1. tetragonal Pb2GeO6 (space group No. 136), temperature: 300, grain: 50: DFT-r2SCAN four-phonon (4ph) share of scattering among the phonons responsible for heat transport at 300 K from the Peierls–Boltzmann equation in r2SCAN 7.4 %, cutoff MFP giving half of the total lattice thermal conductivity at 300 K by the BTE with the r2SCAN meta-GGA 29.6 nm, ratio of polycrystalline to single-crystal lattice thermal conductivity for 50 nm grains at 300 K in r2SCAN 60 %
2. trigonal Cr2Ga4O9 (space group No. 165), temperature: 300: DFT-r2SCAN four-phonon (4ph) share of scattering among the phonons responsible for heat transport at 300 K from the Peierls–Boltzmann equation in r2SCAN 6.0 %, cutoff MFP giving half of the total lattice thermal conductivity at 300 K by the BTE with the r2SCAN meta-GGA 87.0 nm
3. rhombohedral Y2CTe (space group No. 166), temperature: 300: DFT-r2SCAN four-phonon (4ph) share of scattering among the phonons responsible for heat transport at 300 K from the Peierls–Boltzmann equation in r2SCAN 7.0 %, cutoff MFP giving half of the total lattice thermal conductivity at 300 K by the BTE with the r2SCAN meta-GGA 16.3 nm